r2SCAN gives a Mn-for-Cu substitution (site 2 of 2) in Y2Cu2Te (space group P-6m2, hexagonal) (with 12.5% manganese) a density of states within about 0.4 eV of the Fermi level of 0.589 states/eV per atom, a spin polarisation near the Fermi level of -11.16 % and a largest spin moment on one atom of 3.636 μB. r²SCAN+rVV10 gives Cs2AtBr7 (space group I4/mmm, tetragonal) a hole mass (along c) of 0.096 m_e. r2SCAN gives La5RuGa2 (space group Pbam, orthorhombic) an elastic constant (C44) of 26.6 GPa, an elastic constant (C55) of 15.1 GPa and an elastic constant (C66) of 16.7 GPa. r2SCAN predicts that La9In2Ga (space group P4/mmm, tetragonal) has an electrons per atom (filled shells, In 5p) of 2.1, a band centre from the Fermi level (filled shells, In 5p) of -1.20 eV, an electrons per atom (filled shells, Ga 4s) of 1.2, a band centre from the Fermi level (filled shells, Ga 4s) of -5.63 eV, an electrons per atom (filled shells, Ga 4p) of 2.1 and a band centre from the Fermi level (filled shells, Ga 4p) of -1.18 eV. r2SCAN predicts that Sc3ZrAs4 (space group Cmmm, orthorhombic) has an elastic constant (C11) of 184 GPa, an elastic constant (C12) of 36.0 GPa, an elastic constant (C13) of 79.9 GPa, an elastic constant (C22) of 232 GPa, an elastic constant (C23) of 35.5 GPa and an elastic constant (C33) of 185 GPa. HSE12 gives Rb2KCu3Bi2 (space group R-3m, rhombohedral) an onset of strong absorption (10 per μm) of 2.384 eV, a reflectance at 589 nm of 30.48 %, a refractive index at 589 nm of 3.465, an extinction coefficient at 589 nm of 0.018, a refractive index at 193 nm of 1.065 and an extinction coefficient at 193 nm of 1.571. LDA predicts that delafossite AgInO2 (space group R-3m) (-3% biaxial strain in the (11-20) plane) has a mean electron mass of 0.33 electron masses. r2SCAN gives NbRu6Ga5 (space group Cmmm, orthorhombic) a bulk modulus of 234 GPa. r2SCAN gives MoRu3 (space group P-6m2, hexagonal) (at 600 kelvin) (remark: metallic, and in good metals electrons carry most of the heat; by r2SCAN, their part is 41 W/(m K) at 300 K; the lattice part leaves out scattering by electrons, so may be too high) a lattice thermal conductivity of 11 W/(m K), an isotopically pure lattice thermal conductivity of 13 W/(m K), a lattice thermal conductivity in 100 nm grains of 9.5 W/(m K), a lattice thermal diffusivity of 3.9 mm²/s, an isochoric heat capacity of 2.91 MJ/(m³ K) and a heat capacity weighted anharmonic linewidth percent of frequency of 0.78. r2SCAN gives LaTi2Pt2 (space group I4/mmm, tetragonal) a volume of 20.7 Å³ per atom. r²SCAN+rVV10 predicts that Ag2Cl13 (space group P-1, triclinic) has an energy above hull of 61 meV/atom, a cohesive energy of 1.85 eV/atom and a density of 2.85 g/cm³. r²SCAN+rVV10 predicts that Li3P11 (space group R3, rhombohedral) has a bulk modulus of 17 GPa.